G0W0 from r2SCAN (with r2SCAN's spin-orbit coupling added) gives MgCd2TeO6 [R3] a calculated E_g^dir (G0W0+SOC) of 3.78 eV and a calculated minimum direct gap minus fundamental gap from G0W0 with spin-orbit coupling of 0.00 eV.
G0W0 from r2SCAN (with r2SCAN's spin-orbit coupling added) predicts that CsSnBrCl2 [P4/mbm, No. 127] has a calculated E_g^dir (G0W0+SOC) of 1.74 eV and a calculated minimum direct gap minus fundamental gap from G0W0 with spin-orbit coupling of 0.00 eV.
G0W0 from r2SCAN (with r2SCAN's spin-orbit coupling added) gives K2SnGeH6 [R3m] a calculated E_g^dir (G0W0+SOC) of 3.43 eV and a calculated minimum direct gap minus fundamental gap from G0W0 with spin-orbit coupling of 0.02 eV.
G0W0 from r2SCAN (with r2SCAN's spin-orbit coupling added) gives Rb2S2 [Immm] a calculated E_g^dir (G0W0+SOC) of 4.41 eV and a calculated minimum direct gap minus fundamental gap from G0W0 with spin-orbit coupling of 0.23 eV.
G0W0 from r2SCAN (with r2SCAN's spin-orbit coupling added) gives BaCdAs2O7 [P-1, No. 2] a calculated E_g^dir (G0W0+SOC) of 5.62 eV and a calculated minimum direct gap minus fundamental gap from G0W0 with spin-orbit coupling of 0.08 eV.
G0W0 from r2SCAN (with r2SCAN's spin-orbit coupling added) predicts that KGa2H2Te [Cm, No. 8] has a calculated E_g^dir (G0W0+SOC) of 2.01 eV and a calculated minimum direct gap minus fundamental gap from G0W0 with spin-orbit coupling of 0.00 eV.
G0W0 from r2SCAN (with r2SCAN's spin-orbit coupling added) predicts that FrLi(N3)2 [I-42d, No. 122] has a calculated E_g^dir (G0W0+SOC) of 7.62 eV and a calculated minimum direct gap minus fundamental gap from G0W0 with spin-orbit coupling of 0.06 eV.
G0W0 from r2SCAN predicts that LiBe2BS4 [I-42m, No. 121] has a calculated E_g^dir (G0W0+SOC) of 4.50 eV and a calculated minimum direct gap minus fundamental gap from G0W0 with spin-orbit coupling of 0.00 eV.
G0W0 from r2SCAN (with r2SCAN's spin-orbit coupling added) gives CaBiO2I [P21/m, No. 11] a calculated E_g^dir (G0W0+SOC) of 4.67 eV and a calculated minimum direct gap minus fundamental gap from G0W0 with spin-orbit coupling of 0.43 eV.
G0W0 from r2SCAN (with r2SCAN's spin-orbit coupling added) gives CsNaO [P21/c, No. 14] a calculated E_g^dir (G0W0+SOC) of 3.35 eV and a calculated minimum direct gap minus fundamental gap from G0W0 with spin-orbit coupling of 0.00 eV.
G0W0 from r2SCAN (with r2SCAN's spin-orbit coupling added) gives Tl2BiF7 [Cm, No. 8] a calculated E_g^dir (G0W0+SOC) of 5.60 eV and a calculated minimum direct gap minus fundamental gap from G0W0 with spin-orbit coupling of 0.24 eV.
G0W0 from r2SCAN (with r2SCAN's spin-orbit coupling added) gives Li2PtH4 [I4/mmm] a calculated E_g^dir (G0W0+SOC) of 2.10 eV and a calculated minimum direct gap minus fundamental gap from G0W0 with spin-orbit coupling of 0.00 eV.